{"formula": "SnSiO3", "sg": "P2/c", "xc": "DFT (r2SCAN)", "F_vib(50 K) [meV per atom]": 80, "F_vib(100 K) [meV per atom]": 77, "F_vib(200 K) [meV per atom]": 67, "F_vib(298 K) [meV per atom]": 49, "F_vib(600 K) [meV per atom]": -37, "F_vib(1000 K) [meV per atom]": -205}
{"formula": "Y2GeTe4", "sg": "C2/m", "xc": "r2SCAN+rVV10", "F_vib(50 K) [meV per atom]": 18, "F_vib(100 K) [meV per atom]": 10, "F_vib(200 K) [meV per atom]": -19, "F_vib(298 K) [meV per atom]": -60, "F_vib(600 K) [meV per atom]": -231, "F_vib(1000 K) [meV per atom]": -518}
{"formula": "MgZnSeS", "sg": "P3m1", "xc": "DFT (r2SCAN)", "F_vib(50 K) [meV per atom]": 37, "F_vib(100 K) [meV per atom]": 33, "F_vib(200 K) [meV per atom]": 16, "F_vib(298 K) [meV per atom]": -11, "F_vib(600 K) [meV per atom]": -136, "F_vib(1000 K) [meV per atom]": -361}
{"formula": "YFe4Al8", "sg": "I4/mmm", "xc": "DFT (r2SCAN)", "F_vib(50 K) [meV per atom]": 46, "F_vib(100 K) [meV per atom]": 45, "F_vib(200 K) [meV per atom]": 34, "F_vib(298 K) [meV per atom]": 15, "F_vib(600 K) [meV per atom]": -87, "F_vib(1000 K) [meV per atom]": -279}
{"formula": "Gd2WO6", "sg": "P212121", "xc": "DFT (r2SCAN)", "F_vib(50 K) [meV per atom]": 63, "F_vib(100 K) [meV per atom]": 61, "F_vib(200 K) [meV per atom]": 50, "F_vib(298 K) [meV per atom]": 32, "F_vib(600 K) [meV per atom]": -62, "F_vib(1000 K) [meV per atom]": -242}
{"formula": "Zr2Ni2AlSb", "sg": "I-42d", "xc": "DFT (r2SCAN)", "F_vib(50 K) [meV per atom]": 37, "F_vib(100 K) [meV per atom]": 34, "F_vib(200 K) [meV per atom]": 20, "F_vib(298 K) [meV per atom]": -5, "F_vib(600 K) [meV per atom]": -123, "F_vib(1000 K) [meV per atom]": -340}
{"formula": "BaCa3Ge2", "sg": "Pmc21", "xc": "DFT (r2SCAN)", "F_vib(50 K) [meV per atom]": 22, "F_vib(100 K) [meV per atom]": 17, "F_vib(200 K) [meV per atom]": -9, "F_vib(298 K) [meV per atom]": -45, "F_vib(600 K) [meV per atom]": -201, "F_vib(1000 K) [meV per atom]": -468}
{"formula": "EuTiO3Cl", "sg": "C2/m", "xc": "DFT (r2SCAN)", "F_vib(50 K) [meV per atom]": 57, "F_vib(100 K) [meV per atom]": 55, "F_vib(200 K) [meV per atom]": 44, "F_vib(298 K) [meV per atom]": 24, "F_vib(600 K) [meV per atom]": -75, "F_vib(1000 K) [meV per atom]": -262}